Hf2V2SiGe (space group Cmcm) by r²SCAN -> cell volume 386.8 Å³, number of formula units Z 4
Bi2TaNbO8 (space group Pm) by PBEsol -> unit cell volume (12 atoms) 166.9 Å³
CaEuSn4 (space group P2/m) by PBEsol -> volume of the conventional unit cell 176.7 Å³, number of formula units Z 1
rhodium metal (space group P63/mmc) by PBEsol -> volume of the conventional unit cell 54.64 Å³, number of atoms in the cell 4